Calculated properties

r2SCAN+rVV10 run on amorphous Ta60La23Al17 oxide (remark: a learned potential made the glass) finished: harmonic heat capacity (500 K) = 0.381 J/(g K), harmonic heat capacity (600 K) = 0.395 J/(g K)